Simulation summary

Task: estimate the DFT-PBE result for LaBN2 (Cmce, orthorhombic).
Answer: unit cell volume 358.1 Å³ and number of formula units Z 8

Q: What does r2SCAN+rVV10 give for NiSe2 (P-3m1, trigonal)?
A: The unit cell volume is 54.15 Å³, the number of atoms in the cell is 3 and the volume per atom is 18.05 Å³.

Task: estimate the optB88-vdW result for Cu2SiSe2Te (Imm2, orthorhombic).
Answer: unit cell volume 282.8 Å³, number of atoms in the cell 12 and volume per atom 23.57 Å³

Q: What does DFT-r2SCAN give for V4InGa (C2/m)?
A: The unit cell volume is 177.6 Å³ and the number of formula units Z is 2.